Simulation summary

Task: estimate the r2SCAN result for Nb5Si2Sb [I4/mcm, tetragonal].
Answer: distance between nearest silicon atoms 2.48 Å, shortest Nb–Si distance 2.62 Å and shortest Nb–Sb distance 2.84 Å

Q: What does r2SCAN+rVV10 give for Rb2NaPBr6 [Fm-3m]?
A: The energy above the convex hull is 55 meV per atom, the E_coh is 2.79 eV/atom and the ρ_calc is 3.76 g/cc.